| compound | symmetry | theory | result |
|---|---|---|---|
| NaCu31O48 | R3 | r2SCAN+U | unit cell volume (hexagonal axes, Z = 3) 2275 Å³ |
| Ge2TeSe | P4/mmm | vdW-DF3-opt2 | unit cell volume 97.91 Å³; number of formula units Z 1 |